Simulation summary

Q: What does DFT-r2SCAN give for Na2Si4Sr (space group I-42m)?
A: The unit cell volume (14 atoms) is 358.3 Å³.

Task: estimate the r2SCAN+rVV10 result for Cs3GeF7 (space group Pm-3m).
Answer: unit cell volume (11 atoms) 219.4 Å³

Task: estimate the rev-vdW-DF2 result for Cl2F2Ti (space group Cmmm).
Answer: unit-cell volume (10 atoms) 227.4 Å³

Q: What does BEEF-vdW give for Pt2TaW5 (space group P-4m2)?
A: The cell volume is 130.4 Å³, the number of atoms in the cell is 8 and the volume per atom is 16.31 Å³.

Task: estimate the PBE0 result for brucite H2MgO2 (space group P-3m1).
Answer: conventional cell volume (5 atoms) 41.05 Å³ and volume per atom 8.210 Å³

Q: What does r2SCAN+U give for AsMoO9Si2 (space group P2_1/c)?
A: The conventional cell volume is 676.0 Å³ and the number of atoms in the cell is 52.

Q: What does DFT-PBEsol give for ordered In0.5Ga0.5Te (space group I222)?
A: The unit cell volume (16 atoms) is 456.4 Å³ and the volume per atom is 28.53 Å³.

Q: What does DFT-HSE06 give for thortveitite (Sc2Si2O7) (space group C2/m)?
A: The volume of the conventional unit cell is 252.8 Å³, the number of formula units Z is 2 and the volume per atom is 11.49 Å³.

Q: What does DFT-PBE give for Al4CuRh (space group I422)?
A: The unit cell volume is 183.7 Å³ and the number of formula units Z is 2.

Q: What does DFT-r2SCAN give for Nb3Mn (space group Immm)?
A: The conventional cell volume is 129.2 Å³, the number of atoms in the cell is 8 and the volume per atom is 16.15 Å³.

Q: What does DFT-r2SCAN give for MoNa2O6Ti (space group R3)?
A: The unit cell volume (hexagonal axes, Z = 3) is 338.4 Å³.

Q: What does DFT-r2SCAN give for TaNb2Ge6 (space group C222)?
A: The unit cell volume is 290.2 Å³ and the number of atoms in the cell is 18.

Task: estimate the DFT-r2SCAN result for C2GeInV4 (space group P-6m2).
Answer: unit-cell volume (8 atoms) 99.76 Å³

Task: estimate the DFT-r2SCAN result for Ta6CN2 (space group P312).
Answer: unit cell volume 121.2 Å³, number of atoms in the cell 9 and volume per atom 13.46 Å³

Task: estimate the DFT-HSE06 result for Li3PS3 (space group R3m).
Answer: unit-cell volume (hexagonal axes) 382.6 Å³ and number of atoms in the cell 21

Q: What does DFT-PBEsol give for LiI (space group Fm-3m)?
A: The unit cell volume is 207.0 Å³, the number of atoms in the cell is 8 and the volume per atom is 25.87 Å³.

Task: estimate the r2SCAN+rVV10 result for InKSc2Se4 (space group P2/m).
Answer: conventional cell volume 202.6 Å³ and number of formula units Z 1

Task: estimate the DFT-r2SCAN result for CrF6Ni (space group R-3).
Answer: cell volume V (hexagonal axes, Z = 3) 273.6 Å³

Task: estimate the PET-OMat-S+D3(BJ) (machine-learned potential) result for MgCdSn2Sb4 (space group I-4).
Answer: volume of the conventional unit cell 552.4 Å³ and number of formula units Z 2

Q: What does PET-OMAD-S (machine-learned potential) give for Ge2Mg2PSb3 (space group C2)?
A: The conventional cell volume is 454.4 Å³ and the number of formula units Z is 2.

Q: What does MACE-MPA-0 (machine-learned potential) give for AsLaPd6 (space group P4/mmm)?
A: The unit cell volume (Z = 1) is 138.2 Å³.

Q: What does DFT (LDA) give for OY4 (space group Pm-3m)?
A: The unit cell volume (5 atoms) is 111.5 Å³ and the volume per atom is 22.30 Å³.

Q: What does DFT (LDA) give for zinc-blende CdTe (space group F-43m)?
A: The volume of the conventional unit cell is 262.2 Å³, the number of atoms in the cell is 8 and the volume per atom is 32.77 Å³.

Q: What does DFT-r2SCAN give for Cs3NaNb4O12 (space group Im-3m)?
A: The cell volume is 543.5 Å³ and the number of formula units Z is 2.